Calculated properties

compound & space group & functional & remark & result \\
\hline
Cl$_{4}$GaNd & I4$_{1}$/amd, #141 & r2SCAN+rVV10 & 4f moments left out & total spin moment per formula unit 0.00 μB \\
A-site-ordered perovskite Cu$_{3}$O$_{12}$Sn$_{4}$Sr & - & AM05 & - & total magnetic moment 3.0 μB per formula unit \\
V(SO4)2 & P1 & r2SCAN+U & the magnetic order is undecided & total spin moment per formula unit 1.00 μB \\
C$_{4}$O$_{4}$Ra & I4$_{1}$/a, #88 & r²SCAN & - & total magnetic moment 0.00 μB per formula unit \\